2H-SnS2 (space group P-3m1), at 600 K by r²SCAN+rVV10 → median vg of heat-carrying phonons along the direction of lowest κ 1.6 km/s, median phonon scattering time for heat-carrying modes in the direction of poorest heat conduction 37 ps
Tb5Ir4Ge10 (space group P4/mbm) by DFT (r2SCAN) (remark: 4f levels left out) → calculated band gap including spin-orbit coupling 0.00 eV
chalcopyrite ZnSnN2 (space group I-42d) by DFT (r2SCAN) → mean atomic volume 13.5 A^3/atom
tetragonal In2Al5Sb7 (space group I-4m2), Sn_Al (site 3 of 3), 1/10 substitution by hybrid DFT (HSE06) (remark: doubtful: it includes the strain energy of another functional's geometry) → substitution energy E_sub 1.34 eV
In4Ga4SSe7 (space group Cm), Sn substituting for Ga (site 1 of 4), 1 in 8 by rVV10 → substitution energy E_sub 1.08 eV
tetragonal Fe6NiPtN2 (space group I4/mmm) by DFT (r2SCAN) → mean atomic volume 11.1 A^3/atom
Y2MgZn4 (space group C2/m), (001) surface, ending in half a plane of Mg over Y by DFT (r2SCAN) → vacuum work function 3.49 eV
Mg2Zn2S3Se (space group R3m) by DFT (r2SCAN) → length of lattice vector a 3.941 angstrom, cell length c 38.93 angstrom, crystallographic density Dx 3.373 g cm⁻³, average nearest-neighbor distance ⟨dNN⟩ 2.399 angstrom
rhombohedral KYTe2 (space group R-3m) by DFT (PBEsol) → ε∞ (isotropic average) 6.894, orientationally averaged refractive index in the long-wavelength limit 2.626
monoclinic CsK2Te2 (space group P21/m) by r²SCAN+rVV10 → mean net atomic charge of Cs from Bader analysis 0.77 e, mean net atomic charge of K from Bader analysis 0.77 e, mean net atomic charge of Te from Bader analysis -1.15 e
monoclinic ZnIn2GeN4 (space group Pm) by DFT-LDA → heat of formation -0.27 eV per atom
beta-BiTaO4, Nb_Bi (site 1 of 2), 1/4 substitution by PBEsol+U → total spin moment ms of the cell 1.998 Bohr magnetons
tetragonal BaEuCl2F2 (space group P4mm) by DFT (r2SCAN) → dNN(Eu–F) 2.53 angstrom, dNN(Ba–F) 2.63 angstrom, dNN(Eu–Cl) 3.07 angstrom
rhombohedral YRhF6 (space group R-3), absolute temperature 600 K by DFT (r2SCAN) → wavenumber below which vibrational modes carry 50% of the heat current 43 cm⁻¹, wavenumber below which vibrational modes carry 90% of the heat current 193 cm⁻¹
tetragonal U2Ru2Sn (space group P4/mbm) by DFT (r2SCAN) → D(EF) 0.97 per eV per atom
tetragonal AcOsAl4Si2 (space group P4/mmm) by DFT (r2SCAN) → mean net atomic charge of Ac from Bader analysis 1.60 e, mean net atomic charge of Os from Bader analysis -5.00 e, mean net atomic charge of Al from Bader analysis 1.78 e, mean net atomic charge of Si from Bader analysis -1.86 e